Calculated properties

## BeCdSi2P4 in I-4, Si vacancy, site 2b at 0 0 0.5, in the growth that favours it most
r2SCAN with HSE06 band edges results
formation energy ΔEf with the Fermi level at the center of the bandgap: 1.81 eV

## ordered Mg0.5Cd0.5O in R3m, In substituting for Cd (InCd), under the most favorable growth conditions for the defect
r2SCAN with HSE06 band edges results
formation energy ΔEf with the Fermi level at the center of the bandgap: -1.10 eV

## LaAgOTe in P4/nmm, Te vacancy, in the growth that favours it most
r2SCAN with HSE06 band edges results
formation energy ΔEf with the Fermi level at the center of the bandgap: 1.86 eV

## Bi2AsS2 in C2/m, As vacancy (VAs), under the most favorable growth conditions for the defect
r2SCAN+rVV10 with HSE06 band edges results
formation energy ΔEf with the Fermi level at the center of the bandgap: 1.30 eV

## BaCa2MgSi2O8 in P-3, Al on Mg's site, in the growth that favours it most
r2SCAN with HSE06 band edges results
formation energy ΔEf with the Fermi level at the center of the bandgap: -0.02 eV

## Al17O21N3 in P1, C substituting for O (CO), 1a (0.15, 0.9, 0.17), allowed μi giving the lowest defect ΔHf
r2SCAN with HSE06 band edges results
remark: further charges may be stable
formation energy ΔEf with the Fermi level at the center of the bandgap: 3.67 eV

## SrPTe3 in P2_1/c, C substituting for P (CP), under the most favorable growth conditions for the defect
r2SCAN+rVV10 with HSE06 band edges results
formation energy ΔEf with the Fermi level at the center of the bandgap: 2.22 eV

## ordered Mg0.25Zn0.75S in P-43m, Ni substituting for Mg (NiMg), under the most favorable growth conditions for the defect
r2SCAN with HSE06 band edges results
formation energy ΔEf with the Fermi level at the center of the bandgap: 0.39 eV

## Sn2ZnO5 in Cmcm, O interstitial (O_i), under the most favorable growth conditions for the defect
r2SCAN with HSE06 band edges results
formation energy ΔEf with the Fermi level at the center of the bandgap: 2.57 eV

## Ga2MgSiAs4 in I-42m, Al substituting for Mg (AlMg), under the most favorable growth conditions for the defect
r2SCAN with HSE06 band edges results
formation energy ΔEf with the Fermi level at the center of the bandgap: 0.16 eV

## InAlO3 in P63/mmc, F on O's site, site 4f at 1/3 2/3 0.09, in the growth that favours it most
r2SCAN with HSE06 band edges results
formation energy ΔEf with the Fermi level at the center of the bandgap: -0.40 eV

## huntite CaMg3C4O12, Al substituting for Mg (AlMg), under the most favorable growth conditions for the defect
r2SCAN with HSE06 band edges results
formation energy ΔEf with the Fermi level at the center of the bandgap: 0.91 eV

## Bi2CaO4 in C2/c, Sn substituting for Bi (SnBi), 8f site at (0.08, 0.26, 0.99), most favorable growth conditions for the defect
r2SCAN with HSE06 band edges results
formation energy ΔEf with the Fermi level at the center of the bandgap: 1.73 eV

## fergusonite NbLuO4 in C2/c, N substituting for O (NO), 8f site at (0.25, 0.03, 0.79), most favorable growth conditions for the defect
r2SCAN with HSE06 band edges results
formation energy ΔEf with the Fermi level at the center of the bandgap: 1.92 eV

## CdErCsTe3 in Cmcm, Mg substituting for Er (MgEr), under the most favorable growth conditions for the defect
r2SCAN+rVV10 with HSE06 band edges results
remark: further charges may be stable
formation energy ΔEf with the Fermi level at the center of the bandgap: -0.06 eV

## BiMg2O6P in Pnma, Sn substituting for Bi (SnBi), under the most favorable growth conditions for the defect
r2SCAN with HSE06 band edges results
formation energy ΔEf with the Fermi level at the center of the bandgap: 1.62 eV

## InLa3O6 in Cmc2_1, interstitial H atom (H_i), under the most favorable growth conditions for the defect
r2SCAN with HSE06 band edges results
formation energy ΔEf with the Fermi level at the center of the bandgap: 0.22 eV

## SnS2 in R-3m, Cl substituting for S (ClS), 6c site at fractional coordinates (0, 0, 0.36), growth optimized for forming this defect
r2SCAN+rVV10 with HSE06 band edges results
remark: further charges may be stable
formation energy ΔEf with the Fermi level at the center of the bandgap: 0.00 eV

## AgMg2InSe4 in I-42m, Se vacancy, in the growth that favours it most
r2SCAN+rVV10 with HSE06 band edges results
remark: further charges may be stable
formation energy ΔEf with the Fermi level at the center of the bandgap: 2.38 eV

## Tb2S3 in Pnma, interstitial Tb, in the growth that favours it most
r2SCAN with HSE06 band edges results
remark: further charges may be stable
formation energy ΔEf with the Fermi level at the center of the bandgap: 1.07 eV

## zinc-blende GeSi in F-43m, Ce on Si's site, in the growth that favours it most
r2SCAN with HSE06 band edges results
formation energy ΔEf with the Fermi level at the center of the bandgap: 3.82 eV

## stannite Cu2ZnSiTe4 in I-42m, Zn on Cu's site, in the growth that favours it most
r2SCAN+rVV10 with HSE06 band edges results
remark: further charges may be stable
formation energy ΔEf with the Fermi level at the center of the bandgap: 0.65 eV

## In4As3P in P-43m, As on P's site, in the growth that favours it most
r2SCAN+rVV10 with HSE06 band edges results
formation energy ΔEf with the Fermi level at the center of the bandgap: 0.00 eV

## YSi3N5 in P2_12_12_1, interstitial H atom (H_i), under the most favorable growth conditions for the defect
r2SCAN with HSE06 band edges results
formation energy ΔEf with the Fermi level at the center of the bandgap: 1.03 eV